Simulation summary

Compound, Symmetry, Method, Remark, Result, experiment
BiCrO4, "Cmcm, #63", r2SCAN+U, -, mass per unit volume 5.95 g/cm^3, -
Sc2Co3Ru, "P6_3/mmc, #194", r2SCAN meta-GGA, -, mass per unit volume 7.10 g/cm^3, -
BaNi2Ge, "Pmmn, #59", r2SCAN meta-GGA, -, mass per unit volume 6.63 g/cm^3; energy above the convex hull of competing phases 19 meV per atom; cohesive energy 4.20 eV atom⁻¹; total density of states (TDOS) at E_F 0.45 per eV per atom, -
La6Ge2N, "P2_1/c, #14", r2SCAN meta-GGA, -, mass per unit volume 6.15 g/cm^3, -
In2HfF6, P-3m1, r2SCAN+rVV10, elastically unstable, mass per unit volume 5.57 g/cm^3, -
SrCa4O5, "C2/m, #12", r2SCAN meta-GGA, -, mass per unit volume 3.77 g/cm^3; energy above the convex hull of competing phases 20 meV per atom; cohesive energy 5.58 eV atom⁻¹, -
YRhPO, "P4/nmm, #129", r2SCAN meta-GGA, -, mass per unit volume 6.36 g/cm^3, -
Pd2Au2Sn, "P3m1, #156", r2SCAN meta-GGA, -, mass per unit volume 12.75 g/cm^3; average distance from each atom to its closest neighbor 2.688 Å; a-axis lattice constant 4.463 Å; lattice parameter c 5.477 Å; avg. 1NN shell distance (Pd site) 2.736 Å, -
amorphous Ge49S36Se15, -, r2SCAN+rVV10, a learned potential made the glass, mass density ρ_m 3.984 g/cm^3; tensile modulus 32.1 GPa; mean coordination number 2.97; mean nearest-neighbour bond distance 2.402 Å; formation energy E_f -0.159 eV atom⁻¹, -
hcp Ho, "P6_3/mmc, #194", r2SCAN meta-GGA, -, mass per unit volume 8.66 g/cm^3; total density of states (TDOS) at E_F 0.851 per eV per atom, density 8.8 g/cm³ (hcp)
YMn2Co, Cmcm, r2SCAN meta-GGA, -, mass per unit volume 6.06 g/cm^3; energy above the convex hull of competing phases 120 meV per atom; cohesive energy 3.88 eV atom⁻¹; total density of states (TDOS) at E_F 0.57 per eV per atom, -
amorphous Se72As15Ge13, -, r2SCAN+rVV10, a learned potential made the glass, mass density ρ_m 4.238 g/cm^3; tensile modulus 13.829 GPa; mean coordination number 2.413; mean nearest-neighbour bond distance 2.394 Å; formation energy E_f -0.083 eV atom⁻¹, -
amorphous Se40Ge34As26, -, r2SCAN+rVV10, a learned potential made the glass, dens. 4.67 g/cm^3, -
Zr3NbMoMnGe3, "Immm, #71", r2SCAN meta-GGA, -, mass per unit volume 7.58 g/cm^3; energy above the convex hull of competing phases 32 meV per atom; total density of states (TDOS) at E_F 0.38 per eV per atom, -
La2NiSe2S2, I4/mmm, r2SCAN meta-GGA, -, mass per unit volume 5.82 g/cm^3; energy above the convex hull of competing phases 10 meV per atom; cohesive energy 5.21 eV atom⁻¹, -
Ti3NbC3H, R3m, r2SCAN meta-GGA, -, mass per unit volume 5.48 g/cm^3; energy above the convex hull of competing phases 4 meV per atom; cohesive energy 6.59 eV atom⁻¹; total density of states (TDOS) at E_F 0.19 per eV per atom, -